CdZnF$_{4}$ (I4$_{1}$/a) by r2SCAN => cell volume 296.4 Å³, number of formula units Z 4, volume per atom 12.35 Å³
KNaTe (Pnma) by r2SCAN => cell volume (12 atoms) 407.8 Å³, volume per atom 33.98 Å³
TmFeO$_{3}$ (Pnma) by r2SCAN+U+rVV10 => volume of the conventional unit cell 217.2 Å³, number of formula units Z 4
KB6 (Pm-3m) by r2SCAN+D3 => conventional cell volume 73.92 Å³, number of formula units Z 1